First-principles data

Calculations on Al on Mg's site in Mg3TeO6 (space group R3) (site 3a at 0 0 0) with HSE06 (remark: further charges may be stable) yield a transition level ε(+1/-1) measured from the VBM of 4.38 eV and a transition level ε(+1/-1) measured down from the CBM of 0.66 eV.

Calculations on Li incorporated on the Sr sublattice in strontium gallium tantalum oxide (SrGaTaO5) (space group C2/c) with r²SCAN with HSE06 band edges yield a transition level ε(0/-1) measured from the VBM of 1.21 eV and a transition level ε(0/-1) measured down from the CBM of 4.01 eV.

With HSE06, we obtain for N incorporated on the O sublattice in LiTlNd2Mo4O16 (space group C2/c) (Wyckoff position 8f (0.15, 0.17, 0.04)) (remark: further charges may be stable; 4f levels left out) a transition level ε(+3/+2) measured from the VBM of 0.56 eV, a transition level ε(+3/+2) measured down from the CBM of 3.25 eV, a transition level ε(+2/+1) measured from the VBM of 0.69 eV, a transition level ε(+2/+1) measured down from the CBM of 3.12 eV, a transition level ε(+1/-1) measured from the VBM of 1.11 eV and a transition level ε(+1/-1) measured down from the CBM of 2.70 eV.

Calculations on N incorporated on the Te sublattice in copper magnesium tin telluride (Cu2MgSnTe4) (space group I-42m) with r²SCAN+rVV10 with HSE06 band edges yield a transition level ε(0/-1) measured from the VBM of 0.06 eV and a transition level ε(0/-1) measured down from the CBM of 0.88 eV.